At the r2SCAN meta-GGA level, Ba3Sr2Sc4WO13 (P4/mmm) shows a maximum local moment m_max of 0.73 μ_B, a μ_0M_s of 0.00 T, a Fermi-level spin polarization magnitude of 0.00 % and an energy of the lowest non-ferromagnetic order relative to the ferromagnetic state of -91.8 meV per magnetic atom. According to r2SCAN+U, Li₂Cr₄Si₄O₁₃ (#2) has a maximum local moment m_max of 3.07 μ_B, a μ_0M_s of 0.00 T and an energy of the lowest non-ferromagnetic order relative to the ferromagnetic state of -22 meV per magnetic atom.